- Mo3S4Se2 (P3m1): rev-vdW-DF2 E_form -0.7 eV/atom
- Eu3GeO (Imma): DFT (r2SCAN) E_form -1.6 eV/atom
- K2AgAs3Se6 (P21/c), Se_i: r2SCAN+rVV10 with HSE06 band edges (remark: further charges may be stable) (+2/+1) charge transition level above the VBM 0.33 eV, (+2/+1) charge transition level below the CBM 1.80 eV, (+1/0) charge transition level above the VBM 0.45 eV, (+1/0) charge transition level below the CBM 1.69 eV, (0/-2) charge transition level above the VBM 1.45 eV, (0/-2) charge transition level below the CBM 0.69 eV
- Ta3Cu (Pm-3n): DFT (r2SCAN) volumetric mass density 15.19 g/cm³, cohesive energy (E_coh) 6.83 eV/atom, density of states at the Fermi level 1.264 per eV per atom